| formula | space group | theory | vibrational entropy (50 K) [J/(mol K)] | vibrational entropy (100 K) [J/(mol K)] | vibrational entropy (200 K) [J/(mol K)] | vibrational entropy (298 K) [J/(mol K)] | vibrational entropy (600 K) [J/(mol K)] | vibrational entropy (1000 K) [J/(mol K)] |
|---|---|---|---|---|---|---|---|---|
| trirutile V2WO6 | - | r²SCAN+U | 7.2 | 30.6 | 94.5 | 153.9 | 287.1 | 396.0 |
| Ag2SiTe3 | Cmc21, no. 36 | r²SCAN+rVV10 | 61.8 | 126.6 | 213.0 | 268.2 | 370.2 | 445.8 |
| Ca2SnIrO6 | P21/c, no. 14 | DFT-r2SCAN | 9 | 44 | 126 | 197 | 350 | 472 |
| CeHf7O16 | P1, no. 1 | DFT-r2SCAN | 29 | 115 | 302 | 468 | 828 | 1118 |
| Ba4Cu2Sc2O9 | Fmmm | DFT-r2SCAN | 41 | 136 | 313 | 447 | 717 | 928 |
| Ba4Te3Se | Pmmm | r²SCAN+rVV10 | 77.6 | 184.0 | 312.8 | 390.4 | 528.8 | 630.4 |
| HgCdTe2 | Cm, no. 8 | r²SCAN+rVV10 | 55.6 | 105.6 | 168.0 | 206.8 | 275.6 | 326.4 |
| BaZn(BO3)F | P-6, no. 174 | DFT-r2SCAN | 16.8 | 52.5 | 114.1 | 161.0 | 261.1 | 343.0 |